At the AFQMC level, zinc-blende CdTe (F-43m) shows an E_coh of 2.291 eV/atom. Measurements on it find a cohesive energy of 99 kcal/mol.

According to r2SCAN, monazite-type CaSeO₄ (for T = 300 K) has a phononic part of the thermal conductivity for heat flow along the crystallographic a axis of 1.7 W/(m K), a lattice thermal conductivity along the b axis of 1.6 W/(m K) and a κ_ph ∥ c of 1.7 W/(m K).

At the SCAN level, L10 MnAl (-1.6% (110) biaxial strain) shows a volume of 13 Å³/atom.

At the HSE06 level, MnFe₃N₄ (P4̄3m) shows a net magnetic moment μ of 0.3 μB/atom.

According to r2SCAN, ScPt₂Zn (I4/mmm) (remark: metallic, and in good metals electrons carry most of the heat) has an electronic contribution to the thermal conductivity at 300 K (Wiedemann–Franz law) of 95 W/(m K), a Pugh's ratio B/G of 2.43, a longitudinal sound velocity of 4.50 km/s, a shear sound velocity of 2.32 km/s, a mean sound speed of 2.60 km/s, a characteristic Debye temperature Θ of 310 K and a κ_min of 0.81 W/(m K).

At the GW (G0W0@r²SCAN) level, C₂H₄B₂O₂ (C2/c) shows a calculated E_gap of 6.8 eV.

According to PBEsol, Zr₃FeCu (Fmmm) has an electronic density of states near the Fermi level (within about 0.2 eV) of 1.024 states/eV per atom.

According to PBEsol, CaZnIn (C2/m) has an electron-phonon resistivity at 300 K of 23 micro-ohm cm.

At the HSE06 level, P substituting for Se (4-fold site) in BaYCuSe3 (Cmcm) (1 in 18) shows a calculated largest energy gap near the Fermi level of 1.497 eV and a calculated HOMO-LUMO gap of 0.000 eV.

At the r²SCAN shifted to the HSE06 gap level, AgScPaS₄ (Imma) shows a calculated energy difference ΔE (absorption onset minus band gap) of 0.10 eV, an absorption threshold for vertical transitions at α = 10 μm⁻¹ of 3.85 eV, a direct contribution to the absorption coefficient at 589 nm of 5.0 per μm and an ideal solar cell efficiency for a 0.5 μm thick absorber with direct absorption only of 27.6 %.

According to r2SCAN, Ca2CrN3 (P-1) has a rate of change of the band gap with pressure of -15.4 meV/GPa, a calculated band-gap deformation potential dE_g/d ln V of 1.62 eV, a calculated direct band gap deformation potential ∂E_g,dir/∂ln V of 1.63 eV and a bulk modulus of 105 GPa.

At the HSE06 + spin-orbit coupling level, conduction electrons in PtSe₂ (R3̄m) shows an absolute Seebeck coefficient S(T = 600 K) at doping level N = 1e+18 cm⁻³ of -656 uV/K, an absolute Seebeck coefficient S(T = 600 K) at doping level N = 1e+19 cm⁻³ of -468 uV/K, an absolute Seebeck coefficient S(T = 600 K) at doping level N = 1e+20 cm⁻³ of -275 uV/K and an absolute Seebeck coefficient S(T = 600 K) at doping level N = 1e+21 cm⁻³ of -108 uV/K.

At the r2SCAN level, PtGe₄ (P4/nbm) shows a Bader volume averaged over Pt sites of 21.1 Å^3 and a Bader volume averaged over Ge sites of 17.1 Å^3.

According to r²SCAN+U, YRhNpO₆ (P3̄1c) has an absolute value of eQV_zz/h at the oxygen nucleus of 4.45 MHz and a highest pure quadrupole resonance frequency of oxygen of 1.23 MHz.

At the r²SCAN+rVV10 level, CsAgO (I4/mmm) shows an average QTAIM charge of Cs of 0.80 e, an average QTAIM charge of Ag of 0.34 e and an average QTAIM charge of O of -1.14 e.

According to r2SCAN, Co5Ni2 (C2/m) has an elastic stiffness constant C44 of 144 GPa, an elastic stiffness constant C55 of 83.5 GPa, an elastic stiffness constant C66 of 156 GPa, an elastic stiffness constant C15 of -61.5 GPa, an elastic stiffness constant C25 of 9.9 GPa and an elastic stiffness constant C35 of 55.2 GPa.

At the HSE06 + spin-orbit coupling level, conduction electrons in Ca₁₀(PO₄)₆Se (P3̄) shows a peak thermoelectric power factor per relaxation time at 300 K of 3.8 ×10¹⁰ W/(m K² s), a peak thermoelectric power factor per relaxation time at 600 K of 10 ×10¹⁰ W/(m K² s) and a peak thermoelectric power factor per relaxation time at 900 K of 15 ×10¹⁰ W/(m K² s).

At the r2SCAN level, NiAl3 (Pnma) (at 600 K) shows a third-order force as a percentage of the second-order force for classical thermal displacements of 24, a four-phonon percentage of the total scattering rate of heat-carrying phonons of 9 and a percentage of lattice thermal conductivity from wave-like tunnelling of 15.

At the DD-RSH-CAM level, interstitial H in Li7TaO6 (R3) shows a transition level (+/-) above E_v of 5.68 eV and a transition level (+/-) below E_c of 2.50 eV.

At the r2SCAN level, BaGeO₃ (P6̄2m) shows a density-of-states mass of conduction electrons of 0.43 mₑ, an effective density of states for electrons at T = 300 K of 7e+18 per cm³, an energy difference between the first and second conduction bands of 1.29 eV, a hole effective mass of 2.6 mₑ, a density of states effective mass of holes of 7.4 mₑ and a N_V (300 K) of 5e+20 per cm³.

At the r2SCAN level, Nb₆CoGa₂ (P6̄2m) shows a Nb 4d partial density of states at the Fermi level per eV per Nb atom of 0.63, a Co 3d partial density of states at the Fermi level per eV per Co atom of 0.60, a Ga 4s partial density of states at the Fermi level per eV per Ga atom of 0.011 and a Ga 4p partial density of states at the Fermi level per eV per Ga atom of 0.16.

At the r²SCAN+rVV10 level, Rb2Y2SnS6 (C2/m) shows a NN Sn–S separation of 2.58 angstrom, a NN Y–S separation of 2.74 angstrom and a NN Rb–S separation of 3.30 angstrom.

According to LDA+SOC, Sr4SeS3 (Cmmm) (remark: doubtful) has an electron effective mass m* of 0.38 mₑ.

At the HSE06 + spin-orbit coupling level, holes in Ni2In-type SrF2 (P63/mmc) shows an absolute Seebeck coefficient S(T = 300 K) at doping level N = 1e+18 cm⁻³ of 689 uV/K, an absolute Seebeck coefficient S(T = 300 K) at doping level N = 1e+19 cm⁻³ of 491 uV/K, an absolute Seebeck coefficient S(T = 300 K) at doping level N = 1e+20 cm⁻³ of 297 uV/K and an absolute Seebeck coefficient S(T = 300 K) at doping level N = 1e+21 cm⁻³ of 134 uV/K.

At the r²SCAN + spin-orbit coupling level, CaHBr (Cmcm) shows a valence-band spin splitting of 0.00 meV, a valence-band spin-splitting constant of 0.00 eV Å, a conduction-band spin splitting of 0.00 meV and a conduction-band spin-splitting constant α of 0.00 eV Å.

According to r²SCAN+U, LiMn₂P₃O₁₀ (P2₁/m) has a Bader volume averaged over Li sites of 3.6 Å^3, a Bader volume averaged over Mn sites of 10.2 Å^3, a Bader volume averaged over P sites of 2.8 Å^3 and a Bader volume averaged over O sites of 15.1 Å^3.

At the r2SCAN level, La₂Fe₄Co₁₃ (R3m) shows a plasma energy of 2.90 eV, an rms band velocity at the Fermi level of 2.32 ×10⁵ m/s, a resistivity–mean free path product (ρλ) of 21.0 ×10⁻¹⁶ Ω m², a smallest principal plasma frequency of 2.85 eV, a ħω_p (max) of 3.01 eV and a ρλ product along the best axis of 19.7 ×10⁻¹⁶ Ω m².

According to r²SCAN shifted to the HSE06 gap, Cs3Er(AsO4)2 (P-3m1) (remark: 4f levels left out) has an absorption threshold for vertical transitions at α = 1 μm⁻¹ of 6.77 eV, a calculated energy difference ΔE (absorption onset minus band gap) of 0.89 eV, an absorption threshold for vertical transitions at α = 10 μm⁻¹ of 7.15 eV, a direct contribution to the absorption coefficient at 589 nm of 0.00 per μm and an ideal solar cell efficiency for a 0.5 μm thick absorber with direct absorption only of 0.0 %.

According to r²SCAN+U, MnIn2O4 (Fd-3m) has an energy above hull (E_hull) of 0.0 meV per atom and a ρ of 6.25 g/cm³.

At the HSE06 + spin-orbit coupling level, Sc₂GeTe₄ (C2/m) shows an intrinsic thermopower at 300 K of -294 uV/K, an intrinsic thermopower at 600 K of -167 uV/K and an intrinsic thermopower at 900 K of -114 uV/K.

At the r²SCAN with HSE06 band edges level, O vacancy in TeO3 (R-3c) shows a PL FWHM (300 K, hole capture, initial charge +1) of 0.61 eV.

At the r2SCAN level, AgCuGa₂O₄ (P6̄m2) (remark: signs depend on the cell's orientation) shows an electronic EO coefficient r22^el of -0.30 pm/V.